DFT results

1. cubic indium gallium phosphide InGa$_{3}$P$_{4}$ in #221: HSE06 cell volume (8 atoms) 142.7 Å³